Ir2FeMo (I-4m2) / HSE06 / unit-cell volume: 106.5 Å³ / number of atoms in the cell: 8
BeMgS2 (I-42d) / HSE06 / unit-cell volume: 289.0 Å³ / number of formula units Z: 4
Cd2BeSeTe2 (Imm2) / HSE06 / unit-cell volume (12 atoms): 341.5 Å³ / volume per atom: 28.46 Å³
rocksalt PbSe / optB88-vdW / unit-cell volume: 238.6 Å³ / number of atoms in the cell: 8